Simulation summary

Within DFT-r2SCAN, Zr3NbMn8 (space group Cm) is found to have a local magnetic moment on Nb of -0.72 μ_B.